First-principles data

Q: What does PBEsol give for γ-titanium monoaluminide in P4/mmm, tetragonal (+3% biaxial strain in the (001) plane)?
A: The strain component in the direction normal to (001) is -3.514 %.

Task: estimate the PBEsol result for anhydrous beryllium sulfate (BeSO4) in I-4, tetragonal (-2% biaxial strain in the (001) plane).
Answer: strain component in the direction normal to (001) 1.121 %

Task: estimate the PBEsol result for NiSi3P4 in I-42m, tetragonal (+2% biaxial strain in the (001) plane).
Answer: strain component in the direction normal to (001) -1.933 %

Task: estimate the PBEsol result for Cu2MnGaTe4 in I-4 (+1.6% biaxial strain in the (001) plane).
Answer: strain component in the direction normal to (001) -2.309 %